DFT results

Ca$_{10}$InNb$_5$O$_{24}$ (space group P1, #1); r²SCAN shifted to the HSE06 gap; photon energy hν at the 1 per micron onset of direct absorption 4.87 eV; calculated offset of the absorption onset above the band gap 0.36 eV; photon energy hν at the 10 per micron onset of direct absorption 5.29 eV; α$_{dir}$(589 nm) 0.00 per μm; maximum theoretical PV efficiency for a 0.5-micrometer-thick absorber (direct absorption only) 0.0 %
Rb$_4$Au$_2$ICl (space group P2/m, #10); r²SCAN+rVV10 shifted to the HSE06 gap; photon energy hν at the 1 per micron onset of direct absorption 3.40 eV; calculated offset of the absorption onset above the band gap 0.12 eV; photon energy hν at the 10 per micron onset of direct absorption 3.61 eV; α$_{dir}$(589 nm) 0.00 per μm; maximum theoretical PV efficiency for a 0.5-micrometer-thick absorber (direct absorption only) 1.8 %
LiPuF$_6$ (space group R$\bar{3}$, #148); r²SCAN shifted to the HSE06 gap; photon energy hν at the 1 per micron onset of direct absorption 4.51 eV; calculated offset of the absorption onset above the band gap 0.77 eV; photon energy hν at the 10 per micron onset of direct absorption 6.19 eV; α$_{dir}$(589 nm) 0.00 per μm; maximum theoretical PV efficiency for a 0.5-micrometer-thick absorber (direct absorption only) 0.1 %
Ni$_2$FePaO$_6$ (space group R3, #146); r²SCAN+U shifted to the HSE06 gap; photon energy hν at the 1 per micron onset of direct absorption 3.55 eV; calculated offset of the absorption onset above the band gap 0.15 eV; photon energy hν at the 10 per micron onset of direct absorption 3.82 eV; α$_{dir}$(589 nm) 0.00 per μm; maximum theoretical PV efficiency for a 0.5-micrometer-thick absorber (direct absorption only) 1.0 %